At the DFT-r2SCAN level, ScNb5C5 in No. 12 shows a permittivity at 633 nm (ε1) of 7.8 and a permittivity at 633 nm (ε2) of 20.
At the DFT-r2SCAN level, In4GaSn2 in No. 166 shows a permittivity at 633 nm (ε1) of -26 and a permittivity at 633 nm (ε2) of 21.
At the DFT-r2SCAN level, ErRu2P2 in I4/mmm shows a permittivity at 633 nm (ε1) of 4.4 and a permittivity at 633 nm (ε2) of 14.
At the r2SCAN+rVV10 level, BaLaS2 in No. 166 shows a permittivity at 633 nm (ε1) of 1.3 and a permittivity at 633 nm (ε2) of 1.9.
According to DFT-r2SCAN, BaNi3Al2 in No. 191 has a permittivity at 633 nm (ε1) of -7.3 and a permittivity at 633 nm (ε2) of 9.2.
According to DFT-r2SCAN, Ca2CoRh4B4 in No. 69 has a permittivity at 633 nm (ε1) of 1.3 and a permittivity at 633 nm (ε2) of 21.
According to DFT-r2SCAN, MgIr2Si in No. 123 has a permittivity at 633 nm (ε2) of 11.
According to DFT-r2SCAN, Hf3Rh2Pd in No. 65 has a permittivity at 633 nm (ε1) of -6.3 and a permittivity at 633 nm (ε2) of 9.4.